Calculated properties

| compound | space group | method | net magnetic moment [μB per formula unit] |
|---|---|---|---|
| HfTi3O8 | P-4m2 | HSE06+D3 | 0.00 |
| CaLi2B6Te2 | Aea2 | r2SCAN+rVV10 | 0.00 |
| Sn2CaF6 | P42/m | DFT (PBE) | 0.00 |
| MnPdLaGe2 | I-4m2 | r2SCAN meta-GGA | 4.16 |